DFT results

compound  space group  functional  CIELAB a* − b*
Hf$_{5}$Sn$_{3}$  P6$_{3}$/mcm, No. 193  r²SCAN+rVV10  -6.2
CaLa2Bi2  I4/mmm  r²SCAN  1.4